First-principles data

compound & space group & case & functional & remark & result \\
\hline
Sr$_3$Fe$_2$Se$_6$O$_{18}$ & #167 & - & HSE06 & - & sizes of the largest moments within atomic spheres (Fe) 4.09 μB \\
sodium tungsten chloride Na$_2$WCl$_6$ & #14 & - & r2SCAN+U+rVV10 & - & electron density of states mass 9.0 m_e; effective density of conduction states at 300 K 6.8e+20 per cm³; distance to the next conduction band of its spin 0.00 eV; hole mass 8.9 m_e; hole density of states mass 6.5 m_e; effective density of valence states at 300 K 4.1e+20 per cm³ \\
La$_5$Mg intermetallic & #12 & - & r²SCAN & - & energy above hull 28 meV/atom; cohesive energy 3.59 eV/atom; density 5.49 g/cm³ \\
BaAuAs & P63/mmc & holes & r2SCAN+SOC & The undoped crystal's own electrons and holes change the coefficient by 10 μV/K or more up to 10²⁰ per cm³ at 300 K, up to 10²⁰ at 600 K and up to 10²⁰ at 900 K, and the second set's often at heavier doping and lower temperature too. Those values, of which some even have their sign reversed, hang on the overlap, and on giving electrons and holes the same relaxation time. r2SCAN can close a real gap & highest power factor over relaxation time (300 K) 2.5 ×10¹⁰ W/(m K² s); highest power factor over relaxation time (600 K) 8.6 ×10¹⁰ W/(m K² s); highest power factor over relaxation time (900 K) 17 ×10¹⁰ W/(m K² s) \\
K$_2$SiAs$_2$ & #72 & - & r²SCAN & - & lattice thermal conductivity in its best direction at 300 K by the Boltzmann equation in r2SCAN 2.80 W/(m K) \\
magnesium beryllium tin phosphide MgBeSn$_2$P$_4$ & #82 & - & r2SCAN shifted to the HSE06 gap & - & refractive index at long wavelengths 2.98; electronic permittivity 8.88; refractive index at 589 nm 3.43; birefringence at long wavelengths 0.030; birefringence at 589 nm 0.039; onset of direct absorption at 1 per μm 2.00 eV \\
potassium silver copper chloride KAgCu$_2$Cl$_4$ & #23 & - & r2SCAN+rVV10 shifted to the HSE06 gap & - & refractive index at 589 nm (along a) 1.92; refractive index at 589 nm (along b) 1.88; refractive index at 589 nm (along c) 1.88 \\
TiWAl$_{10}$ intermetallic & #149 & +1.5% biaxial strain in the (0001) plane, other dimensions held & MACE-MPA-0 (machine-learned potential) & - & energy relative to the unstrained cell 5.949 meV/atom; mean in-plane stress, positive in tension 3.909 GPa \\